DFT results

- L10 NiZn [P4/mmm]: BEEF-vdW formation energy -0.25 eV per atom
- chalcopyrite NaPN2 [I-42d]: HSE06@PBE calculated smallest direct gap 6.304 eV
- half-Heusler VCoSn [F-43m]: LDA (VWN) (remark: doubtful) hole mass (harmonic mean over directions) 1.531 m_e
- Mo3Ag [P4/mmm]: PET-OMAD-S (machine-learned potential) (remark: doubtful: the cell is unstable against strain in DFT) elastic constant C11 377.6 GPa, elastic constant C12 166.8 GPa, elastic constant C13 148.9 GPa, elastic constant C33 297.3 GPa, elastic constant C44 53.80 GPa
- La13Rh4Sb9Te4 [R3, No. 146]: r2SCAN meta-GGA density 6.63 g/cm³, energy above competing phases 13 meV/atom, cohesive energy 4.95 eV/atom, states at Fermi level 0.05 per eV per atom
- Ba2MnCl6 [R-3, No. 148]: r2SCAN+U density 3.67 g/cm³, energy above competing phases 47 meV/atom
- ScZr6In [Pmmn]: r2SCAN meta-GGA bulk modulus 90 GPa
- Cu3SbSe3 [R-3]: r2SCAN meta-GGA electronic permittivity by r2SCAN 16.05
- VRhSb [Pnma]: r2SCAN meta-GGA density 8.82 g/cm³, cohesive energy 4.60 eV/atom
- rock-salt SrS [Fm-3m, No. 225]: r2SCAN meta-GGA rise of pressure for each kelvin at fixed volume and 300 K by r2SCAN 2.01 MPa/K, adiabatic warming under pressure at 300 K by r2SCAN 8.2 K/GPa
- GaAl2PAs2 [Cm, No. 8]: DFT (PBEsol) longitudinal speed of sound in a polycrystal 5.897 km/s, transverse speed of sound in a polycrystal 3.344 km/s, elastic Debye temperature 395.1 K
- MnTh2S5 [C2/c, No. 15]: r2SCAN+rVV10 formation energy -2.02 eV per atom